First-principles data

Task: estimate the DFT (LDA) result for rocksalt PbSe [Fm-3m] (+1.5% (001) biaxial strain) (remark: doubtful: the gap is so narrow that the bands may be inverted).
Answer: hole conductivity effective mass (directional harmonic mean) 0.102 m₀
As measured, unstrained PbSe (Fm-3m) has a hole mass of 0.34 m_e (weighted average).

Task: estimate the DFT (r2SCAN) result for GdOF [C2/m].
Answer: atomic volume 18.9 Å^3/atom

Q: What does DFT (r2SCAN) give for tetragonal LiBiPt<sub>2</sub>O<sub>4</sub> [P4/nmm]?
A: The total magnetic moment per atom is 0.00 μB/atom.

Q: What does MACE-MPA-0 (machine-learned potential) give for tetragonal HfZr<sub>3</sub>N<sub>4</sub> [I4/mmm]?
A: The ΔH<sub>f</sub> is -1.76 eV/atom.

Task: estimate the DFT (r2SCAN) result for orthorhombic Ba<sub>2</sub>PdAg [Amm2].
Answer: crystal density 6.08 g cm⁻³, decomposition energy (negative if stable) 6 meV atom⁻¹, cohesive energy (E<sub>coh</sub>) 3.18 eV/atom and total DOS at the Fermi energy 0.60 per eV per atom

Q: What does DFT (r2SCAN) give for the cubic Ni<sub>3</sub>ZnN (100) surface [Pm-3m]?
A: The dissociative adsorption barrier of gas-phase NH<sub>3</sub> (r2SCAN) is 0.28 eV, the DFT-r2SCAN reaction barrier for NH<sub>3</sub> dissociation from the adsorbed molecular precursor is 1.36 eV, the transition-state energy E<sub>TS</sub> for dissociative adsorption of NH<sub>3</sub> (r²SCAN) is 0.28 eV, the ΔE<sub>ads</sub> of undissociated NH<sub>3</sub> at the r²SCAN level is -1.09 eV and the E<sub>FS</sub>(NH<sub>3</sub> dissociation, adjacent fragments, r²SCAN) is -0.48 eV.

Q: What does DFT (r2SCAN) give for orthorhombic Cu<sub>5</sub>P<sub>2</sub> [Ibam]?
A: The ΔH<sub>f</sub> is -0.03 eV/atom.

Task: estimate the HSE06@PBE result for trigonal BeZnS<sub>2</sub> [P3m1] (+3% strain along the [0001] axis, no transverse cell relaxation).
Answer: theoretical energy gap 4.10 eV